DFT results

With r²SCAN+rVV10 shifted to the HSE06 gap, we obtain for C13H24ClNO (P-1, No. 2) a n_∞ of 1.65, an ε_∞ of 2.74, a real part of the complex refractive index at 589 nm of 1.68, an optical birefringence (λ → ∞) of 0.135, a birefringence Δn at 589 nm of 0.151 and an Abbe value of 39.
Calculations on AuBe5-type ZrNi5 (F-43m, No. 216) with HSE yield a wavenumber of the lowest-lying optical phonon at the Brillouin zone centre (negative if imaginary) of 128.2 cm⁻¹.
Calculations on Bi4As4O11S (P-1) with r²SCAN+D4 yield a frequency of the lowest Γ-point optical mode of 21 cm⁻¹, a highest phonon frequency at Γ with the non-analytical term correction of 758 cm⁻¹ and an out-of-plane static relative permittivity ε_r of 22.42.
With r²SCAN, we obtain for Mo3FePtN (P213) a number of 2p electrons per nitrogen atom in filled states of 4.0 and an E_F-referenced center of mass of the occupied N 2p partial DOS of -6.34 eV.
With r²SCAN+rVV10 and r²SCAN, we obtain for Cd2TeSe (R3m) (remark: signs depend on the cell's orientation) a piezoelectric constant e15 of -0.08 C/m², a piezoelectric constant e22 of -0.11 C/m², a piezoelectric constant e31 of -0.05 C/m² and a piezoelectric constant e33 of 0.20 C/m².
Calculations on Au4 Ce1 Zn2 (I4/mmm, No. 139) with r²SCAN yield a Fermi-level DOS projected onto Ce 5d orbitals (per eV per Ce atom) of 0.87, a Fermi-level DOS projected onto Ce 4f orbitals (per eV per Ce atom) of 0.85, a Fermi-level DOS projected onto Au 5d orbitals (per eV per Au atom) of 0.063 and a Fermi-level DOS projected onto Zn 3d orbitals (per eV per Zn atom) of 0.005.
Calculations on Cr3 Pt12 V1 (P4/mmm, No. 123) with r²SCAN yield a density of states at the Fermi level with spin-orbit coupling of 1.18 per eV per atom and a cohesion energy calculated with SO coupling of 5.18 eV per atom.
Calculations on a sheet of ordered HfSe0.5Te1.5 (Pm, No. 6) (1L) with HSE06+D3(BJ) yield a valence band maximum below the vacuum level of 5.0 eV.
Calculations on Ti5C4H (P3m1) with r²SCAN with the coupling to phonons yield a linear specific heat coefficient γ_el (r2SCAN, incl. any SOC correction) of 8.34 mJ/(mol K²).
Calculations on C7H10N2O (Pca21) with r²SCAN+rVV10 shifted to the HSE06 gap yield a n_∞ of 1.75, an ε_∞ of 3.06, a real part of the complex refractive index at 589 nm of 1.79, an optical birefringence (λ → ∞) of 0.223, a birefringence Δn at 589 nm of 0.260 and an Abbe value of 22.
With GGA-PBEsol, we obtain for Se1 Si1 Th1 (I4/mmm, No. 139) a wavenumber of the lowest-lying optical phonon at the Brillouin zone centre (negative if imaginary) of -149.9 cm⁻¹.
With GGA-PBEsol, we obtain for La1 Si1 Zn1 (P6_3/mmc, No. 194) a ρ(300 K) of 50 μΩ cm.